Simulation summary

Q: What does DFT-r2SCAN give for LaAu5 (space group P6/mmm)?
A: The unscreened plasma energy of free electrons is 5.13 eV, the least unscreened plasma energy over polarisations is 3.85 eV, the lowest plasmon is 21.29 eV, the plasmonic quality −ε1/ε2 at 633 nm is 0.48, the sunlight absorbed by an opaque piece is 37 % and the daylight through a 10 nm film is 42 %.

Task: estimate the r²SCAN+rVV10 with HSE06 band edges result for a H_i center in GeS (space group P21/m) (at the defect's most favorable μ limit) (remark: The perfect crystal gains by a distortion that a defect or a carrier set off in another calculation, so it is probably unstable at 0 K, and these numbers are for the undistorted form).
Answer: formation energy with Fermi level at valence band top (charge +1) 1.40 eV, formation energy with Fermi level at valence band top (charge 0) 1.77 eV and formation energy with Fermi level at valence band top (charge -1) 2.31 eV

Task: estimate the DFT-r2SCAN result for Sr2NiAgP2 (space group P-6m2).
Answer: formation energy -0.85 eV per atom

Q: What does DFT-r2SCAN give for SrIrGa3 (space group Cmcm)?
A: The resistivity times mean free path along worst axis is 24.6 ×10⁻¹⁶ Ω m².